Calculations on Ti4CO [I-4m2] (spin-orbit: if heavy) with r²SCAN yield a phonon-limited resistivity at 300 K along the most conductive direction (r2SCAN, with any spin-orbit correction) of 59.47 μΩ-cm, a resistivity along the most resistive direction divided by that along the least resistive (r²SCAN, any spin-orbit correction included) of 1.30, a Ziman resistivity ρ_e-ph at T = 77 K (r²SCAN plus SOC correction, if any) of 8.17 μΩ-cm, a d ln ρ_e-ph/dT at T = 300 K (r2SCAN, SOC-corrected where applicable) of 0.403 % per K, an electron Drude lifetime τ_D at T = 300 K from r2SCAN, with spin–orbit correction if any of 10.1 fs and an unscreened plasma frequency ω_p from the r²SCAN functional of 2.74 eV.

Calculations on Sc5GeS5 [C2/m] with r²SCAN yield a phonon-limited resistivity at 300 K along the most conductive direction (r2SCAN, with any spin-orbit correction) of 23.44 μΩ-cm.

Calculations on Cu3Al [Pmmn] with r²SCAN yield a phonon-limited resistivity at 300 K along the most conductive direction (r2SCAN, with any spin-orbit correction) of 3.48 μΩ-cm.

With r²SCAN, we obtain for ScZr3Ru4 [Im-3m] (spin-orbit: if heavy) a phonon-limited resistivity at 300 K along the most conductive direction (r2SCAN, with any spin-orbit correction) of 3.87 μΩ-cm, a resistivity along the most resistive direction divided by that along the least resistive (r²SCAN, any spin-orbit correction included) of 1.00, a Ziman resistivity ρ_e-ph at T = 77 K (r²SCAN plus SOC correction, if any) of 0.52 μΩ-cm, a d ln ρ_e-ph/dT at T = 300 K (r2SCAN, SOC-corrected where applicable) of 0.370 % per K, a Drude scattering time τ at 300 K of 45.6 fs and an unscreened plasma frequency ω_p from the r²SCAN functional of 5.27 eV.

With r²SCAN, we obtain for Sc4TiN5 [I4/mmm] a phonon-limited resistivity at 300 K along the most conductive direction (r2SCAN, with any spin-orbit correction) of 25.42 μΩ-cm.

Calculations on CoNi2Si6 [P-3m1] (spin-orbit: if heavy) with r²SCAN yield a phonon-limited resistivity at 300 K along the most conductive direction (r2SCAN, with any spin-orbit correction) of 6.15 μΩ-cm, a resistivity along the most resistive direction divided by that along the least resistive (r²SCAN, any spin-orbit correction included) of 1.16, a Ziman resistivity ρ_e-ph at T = 77 K (r²SCAN plus SOC correction, if any) of 0.54 μΩ-cm, a d ln ρ_e-ph/dT at T = 300 K (r2SCAN, SOC-corrected where applicable) of 0.427 % per K, an electron Drude lifetime τ_D at T = 300 K from r2SCAN, with spin–orbit correction if any of 29.1 fs and a plasma frequency (r2SCAN, with any SOC correction) of 5.11 eV.

With r²SCAN, we obtain for CaNiSi2 [Cmcm] (spin-orbit: if heavy) a phonon-limited resistivity at 300 K along the most conductive direction (r2SCAN, with any spin-orbit correction) of 14.21 μΩ-cm, a resistivity along the most resistive direction divided by that along the least resistive (r²SCAN, any spin-orbit correction included) of 2.22, a Ziman resistivity ρ_e-ph at T = 77 K (r²SCAN plus SOC correction, if any) of 2.53 μΩ-cm, a d ln ρ_e-ph/dT at T = 300 K (r2SCAN, SOC-corrected where applicable) of 0.380 % per K, an electron Drude lifetime τ_D at T = 300 K from r2SCAN, with spin–orbit correction if any of 10.2 fs and a plasma frequency (r2SCAN, with any SOC correction) of 5.04 eV.